Simulation summary

With DFT (PBEsol), we obtain for hexagonal close-packed Ru a unit cell volume of 26.59 Å³ and a number of atoms in the cell of 2. Calculations on HfSe<sub>2</sub>BrCl in P1, no. 1 with r2SCAN+D3(BJ) yield a conventional cell volume of 265.7 Å³ and a number of formula units Z of 2. With DFT (r2SCAN), we obtain for Y<sub>3</sub>Sc<sub>4</sub> in Immm, no. 71 a volume of the unit cell (Z = 2) of 401.0 Å³. With MACE-MPA-0 (machine-learned potential), we obtain for Ga<sub>2</sub>BP<sub>3</sub> in P3m1, no. 156 a cell volume V of 106.1 Å³ and a number of atoms in the cell of 6. Calculations on LiBa2O6I in Fm-3m with SevenNet-l3i5 (machine-learned potential) yield a unit cell volume of 572.0 Å³ and a number of atoms in the cell of 40. Calculations on rock-salt ScSb in Fm-3m with PBE+SOC yield a volume of the conventional unit cell of 205.8 Å³ and a number of atoms in the cell of 8. Calculations on InBPSb in R3m, no. 160 with MACE-MPA-0+D3(BJ) (machine-learned potential) yield a cell volume V (hexagonal axes) of 258.9 Å³ and a number of formula units Z of 3. With DFT (r2SCAN), we obtain for Cs<sub>3</sub>AgAl<sub>4</sub>O<sub>8</sub> in P-1, no. 2 a unit cell volume of 599.7 Å³ and a number of atoms in the cell of 32. Calculations on MgCd4S2Te3 in R3m with PET-OMAD-S+D3(BJ) (machine-learned potential) yield a unit cell volume (hexagonal axes) of 865.3 Å³, a number of atoms in the cell of 30 and a volume per atom of 28.84 Å³. Calculations on MgPb<sub>2</sub>Sn<sub>2</sub>Te<sub>5</sub> in R3m, no. 160 with SevenNet-0 (machine-learned potential) yield a cell volume (hexagonal axes, 30 atoms) of 978.1 Å³ and a volume per atom of 32.60 Å³. Calculations on BaSrScSbO<sub>6</sub> in F-43m, no. 216 with DFT (r2SCAN) yield a volume of the unit cell of 540.6 Å³ and a number of formula units Z of 4. Calculations on Sm2CF2 in P-3m1 with DFT (r2SCAN) yield a unit-cell volume of 79.70 Å³ and a number of atoms in the cell of 5.